Simulation summary

At the DFT (r2SCAN) level, AlCuLaSi2 in I-4m2 shows a unit-cell volume (Z = 2) of 181.4 Å³. At the DFT (PBEsol) level, SnBa3S4O in R3m shows a unit-cell volume (hexagonal axes) of 793.2 Å³ and a number of atoms in the cell of 27. According to DFT (r2SCAN), ZnCu3 in Pm-3m has a unit-cell volume (4 atoms) of 47.60 Å³. At the r²SCAN+rVV10 level, Ba3Na2Te2F4 in I4/mmm shows a unit-cell volume (22 atoms) of 548.5 Å³.